Li4CeSm3S8 in R-3m was studied in r2SCAN, where its volume of the conventional unit cell (hexagonal axes) equals 1044 Å³ and its number of atoms in the cell equals 48.
triclinic Sr3Ga3N5 in P-1 was studied in r2SCAN, where its unit cell volume equals 337.0 Å³ and its number of atoms in the cell equals 22.